Simulation summary

Formula & Space group & Method & Total magnetic moment per formula unit [μB] \\
\hline
TlCd5O(OH)6F5 & Pm & r2SCAN+rVV10 & 0.00 \\